Computed values

With r2SCAN+rVV10, we obtain for the 237Np Mössbauer parameters of sodium lanthanum neptunium telluride (Na3La2NpTe6) (C2/m) a Np Mössbauer shift δ (w.r.t. NpAl2) of 25 mm/s.